Computed values

- Ni₃MgLa₂Sb₄ (P4̄m2): r2SCAN volumetric mass density 7.42 g cm⁻³
- SnPtSe (R3): r2SCAN+rVV10 volumetric mass density 10.48 g cm⁻³, decomposition energy ΔEd (compound minus competing phases) -109 meV per atom, cohesive energy per atom 4.75 eV per atom
- BeNiSi (Cmce): r2SCAN volumetric mass density 4.73 g cm⁻³, decomposition energy ΔEd (compound minus competing phases) 133 meV per atom, cohesive energy per atom 4.64 eV per atom, DOS at the Fermi level 0.13 per eV per atom
- Cd₂O₃ (P2₁/c): r2SCAN volumetric mass density 6.82 g cm⁻³, decomposition energy ΔEd (compound minus competing phases) 276 meV per atom, cohesive energy per atom 2.87 eV per atom
- orthorhombic FeGaO3 (Pna21): r2SCAN+U volumetric mass density 5.51 g cm⁻³, decomposition energy ΔEd (compound minus competing phases) 10 meV per atom; vs observed: density 5330 kg/m³
- Zr₆Ge₂B (P6̄2m): PBEsol volumetric mass density 7.02 g cm⁻³, decomposition energy ΔEd (compound minus competing phases) 48 meV per atom, DOS at the Fermi level 0.90 per eV per atom
- Al₂InNi₅ (Cmmm): r2SCAN volumetric mass density 7.83 g cm⁻³, decomposition energy ΔEd (compound minus competing phases) 93 meV per atom, cohesive energy per atom 4.45 eV per atom, DOS at the Fermi level 0.48 per eV per atom
- AlBP₂ (Cm): r2SCAN volumetric mass density 2.616 g cm⁻³, mean nearest-neighbour distance 2.094 Å, length of lattice vector a 12.96 Å, length of lattice vector b 3.488 Å, unit cell dimension c 6.239 Å, lattice angle β of the conventional cell 116.2 °
- Cu₂Se (copper(I) selenide) (C2/m): r2SCAN+rVV10 volumetric mass density 6.94 g cm⁻³, decomposition energy ΔEd (compound minus competing phases) 59 meV per atom, cohesive energy per atom 3.75 eV per atom; vs observed: Cu2Se (phase not stated): cohesive energy 3.34 eV per atom (heats of formation); Cu2Se (β, CaF2 type, Fm-3m): density 6.75 g/cm³
- amorphous Sr51Si39Sc10 oxynitride with 32% N: a learned potential specific mass 3.848 g cm⁻³, atomic density 65.574 atoms/nm³, mean cation co-ordination number 5.471
- InPdY₄ (F4̄3m): r2SCAN volumetric mass density 5.84 g cm⁻³
- Au₂W₃C₂ (P6₃/mmc): r2SCAN volumetric mass density 17.44 g cm⁻³, decomposition energy ΔEd (compound minus competing phases) 109 meV per atom, cohesive energy per atom 6.56 eV per atom, DOS at the Fermi level 0.25 per eV per atom
- titanium niobium lead lanthanum oxide glass (Nb/(Ti+Nb+Pb+La) = 0.22, Pb/(Ti+Nb+Pb+La) = 0.22, La/(Ti+Nb+Pb+La) = 0.18): r2SCAN+rVV10 (remark: a learned potential made the glass) gravimetric density 5.612 g cm⁻³, Young's modulus E 70.233 GPa, mean number of nearest neighbours around a cation 5.807, avg. bond length 2.190 Å, energy of formation from the elements -2.991 eV per atom
- cubic pyrochlore calcium pyrotantalate, uniaxial strain ε = +1% along [110]: HSE06 volumetric mass density 6.432 g cm⁻³, mean nearest-neighbour distance 2.052 Å, shortest O–X distance (X in the first shell) 1.969 Å, distance from oxygen to the furthest atom in its first coordination sphere 2.269 Å, average Poisson strain -0.223 %
- Rh₃W (P6₃/mmc): r2SCAN volumetric mass density 14.57 g cm⁻³, decomposition energy ΔEd (compound minus competing phases) -46 meV per atom, cohesive energy per atom 6.34 eV per atom, DOS at the Fermi level 0.77 per eV per atom
- ordered In₀.₅Ga₀.₂₅Al₀.₂₅Sb (Amm2): HSE06 volumetric mass density 5.279 g cm⁻³, mean nearest-neighbour distance 2.718 Å, length of lattice vector a 4.486 Å, length of lattice vector b 8.967 Å, unit cell dimension c 12.72 Å, average distance between In and its 4 nearest neighbours 2.811 Å
- HfNpPa₂Bi₂O₁₂ (C2/m): HSE06 volumetric mass density 10.52 g cm⁻³, decomposition energy ΔEd (compound minus competing phases) 31 meV per atom
- SiLaAlON glass (19.7 at.% Si, 13.9 at.% La, 5 at.% Al, 48.5 at.% O and 12.9 at.% N): a learned potential specific mass 4.251 g cm⁻³, atomic density 71.574 atoms/nm³, mean cation co-ordination number 5.193
- mitscherlichite (K₂CuCl₄·2H₂O): r2SCAN+rVV10 volumetric mass density 2.52 g cm⁻³, decomposition energy ΔEd (compound minus competing phases) -3 meV per atom, cohesive energy per atom 3.42 eV per atom; vs observed: density 2.418 g/cm³ (mitscherlichite, natural crystals, specific gravity)
- TiLaN₂ (R3̄m): r2SCAN volumetric mass density 6.875 g cm⁻³, mean nearest-neighbour distance 2.268 Å, length of lattice vector a 3.228 Å, unit cell dimension c 17.25 Å, mean bond length between the La site and its 6 nearest neighbours 2.567 Å
- ordered MoAs₀.₅P₀.₅ (Pmm2), periodic 2/2 multilayer: r2SCAN volumetric mass density 8.078 g cm⁻³, mean nearest-neighbour distance 2.487 Å, length of lattice vector a 3.247 Å, length of lattice vector b 3.291 Å, unit cell dimension c 11.46 Å, average distance between P and its 6 nearest neighbours 2.472 Å
- 1H-AlCaSi: rev-vdW-DF2 volumetric mass density 2.40 g cm⁻³, decomposition energy ΔEd (compound minus competing phases) 2 meV per atom, DOS at the Fermi level 0.34 per eV per atom
- PtNa₂O₂ (Immm): r2SCAN volumetric mass density 6.71 g cm⁻³, decomposition energy ΔEd (compound minus competing phases) -30 meV per atom, cohesive energy per atom 3.95 eV per atom
- amorphous In15S85: r2SCAN+rVV10 (remark: a learned potential made the glass) specific mass 2.81 g cm⁻³